Computed values

Ag2GaO4 in I41/a was studied in HSE06, where its density of states within about 0.4 eV of the Fermi level equals 0.320 states/eV per atom.
Within r2SCAN, Pd2Lu7Te2 in Imm2, orthorhombic is found to have a unscreened plasma energy of free electrons of 2.14 eV, a least unscreened plasma energy over polarisations of 0.89 eV, a lowest plasmon of 14.75 eV, a plasmonic quality −ε1/ε2 at 633 nm of 0.08, a sunlight absorbed by an opaque piece of 50 % and a daylight through a 10 nm film of 38 %.
Sm4Ge3S12 in R3c was studied in r2SCAN (remark: 4f levels left out), where its gap slope with pressure equals -9.3 meV/GPa, its calculated gap slope with log volume equals 0.53 eV, its calculated least direct gap slope with log volume equals -0.14 eV and its hydrostatic bulk modulus equals 56.8 GPa.
CeNa2Sb2S6 in C2/m, monoclinic was studied in r2SCAN+rVV10, where its energy above hull equals 65 meV/atom, its cohesive energy equals 3.88 eV/atom, its density equals 3.80 g/cm³ and its formation energy with spin-orbit coupling equals -1.085 eV/atom.
InMnNb6 in Pm-3, cubic was studied in r2SCAN, where its interband ε2 (0.5 eV) equals 113, its interband ε2 (0.75 eV) equals 82, its interband ε2 (1 eV) equals 72, its interband ε2 (1.25 eV) equals 57, its interband ε2 (1.5 eV) equals 41 and its interband ε2 (2 eV) equals 28.
iron monosilicide in P21/c, monoclinic was studied in PBEsol+DMFT, where its largest lasting moment of a d shell in the paramagnet equals 0.438 μB, its largest instantaneous moment of a d shell equals 1.680 μB and its mass enhancement of the quasiparticles equals 1.566.
Within LDA, Ru4Sc2BCSi2 in Amm2, orthorhombic is found to have a formation energy of -0.6 eV/atom.
Within r2SCAN, Ir3MgLa2Ge4 in P-4m2, tetragonal is found to have a shear modulus of 46.0 GPa, a Young's modulus of 124 GPa, a Poisson ratio of 0.34, a density of 9.98 g/cm³, a hydrostatic bulk modulus of 130 GPa and a universal anisotropy index of 0.40.
Within PBEsol, DyV2O6 in P-31m is found to have a volume of 11 Å³/atom.
Within r2SCAN+rVV10 shifted to the HSE06 gap, PmLiTe2 in R-3m, rhombohedral is found to have a refractive index at 589 nm (across c) of 3.29 and a refractive index at 589 nm (along c) of 3.07.
Within r2SCAN, CdBa2TeO6 in R-3, rhombohedral is found to have a mean Bader basin volume (Ba) of 22.6 Å³, a mean Bader basin volume (Cd) of 13.1 Å³, a mean Bader basin volume (Te) of 8.3 Å³ and a mean Bader basin volume (O) of 13.4 Å³.
TaCu3Te3S in R3m, rhombohedral was studied in HSE06, where its calculated least direct gap equals 2.40 eV, its calculated band gap with spin-orbit coupling equals 1.60 eV and its calculated least direct gap with spin-orbit coupling equals 2.35 eV.
CoRhBaP2 in I-4m2, tetragonal was studied in PBEsol, where its density of states within about 0.2 eV of the Fermi level equals 0.778 states/eV per atom, its shear modulus (Hill average) equals 54.58 GPa, its Young's modulus (Hill average) equals 137.7 GPa, its elastic constant C11 equals 179.7 GPa, its elastic constant C12 equals 63.87 GPa and its elastic constant C13 equals 64.05 GPa.
Within r2SCAN+U, YPu2F8 in C2/m is found to have a spin polarisation of current of 100 %.
Within r2SCAN, WTa10 in C2/m, monoclinic is found to have a nearest neighbours (Ta–Ta) of 2.80 Å and a nearest neighbours (Ta–W) of 2.80 Å.
Within r2SCAN+rVV10, Y8BTe3Se3 in R-3m, rhombohedral is found to have a mean Bader basin volume (Y) of 19.4 Å³, a mean Bader basin volume (B) of 26.2 Å³, a mean Bader basin volume (Te) of 42.3 Å³ and a mean Bader basin volume (Se) of 34.0 Å³.
S on O's site in BaO2 in C2/c (in equilibrium with the phases into which the crystal would decompose) was studied in r2SCAN with HSE06 band edges (remark: further charges may be stable), where its formation energy with Fermi level in mid gap equals 7.38 eV.
The (321) surface of Zr3Pd3Sb4 in I-43d was studied in r2SCAN+rVV10 (remark: may be polar), where its surface energy equals 1.4 J/m2.
Within the study of doping limits (r2SCAN+rVV10, against HSE06's band edges), osmium ditelluride in Pa-3, cubic is found to have a p-type doping limit above the valence-band top of -0.05 eV and a n-type doping limit below the conduction-band bottom of -1.38 eV.
Within r2SCAN with spin–orbit coupling, AuBa2N in R-3m, rhombohedral is found to have a valence spin splitting of 0.00 meV, a valence spin splitting coefficient α of 0.00 eV Å, a conduction spin splitting of 0.00 meV and a conduction spin splitting coefficient α of 0.00 eV Å.
SnIn2Pd5 in I4/mmm, tetragonal was studied in r2SCAN, where its permittivity at 633 nm (ε1) equals -5.7 and its permittivity at 633 nm (ε2) equals 8.2.
CuPd3Zr2 in P4mm, tetragonal was studied in r2SCAN, where its bulk modulus equals 158 GPa.
ScAgSe2 in P3m1, trigonal (in the AgAlSe2 lattice) was studied in SCAN, where its calculated band gap equals 1.0 eV.
Within r2SCAN, HfCoAs in Pnma is found to have an elastic constant (C11) of 303 GPa, an elastic constant (C12) of 137 GPa, an elastic constant (C13) of 126 GPa, an elastic constant (C22) of 304 GPa, an elastic constant (C23) of 146 GPa and an elastic constant (C33) of 319 GPa.